DFT results

- cubic Mg<sub>2</sub>Si: derived from G0W0 from r²SCAN one-shot GW band gap 0.77 eV [experimental value: band gap 0.77 eV (antifluorite, 0 K)]
- AlAsO<sub>3</sub> (R-3): G0W0 from r²SCAN one-shot GW band gap 6.48 eV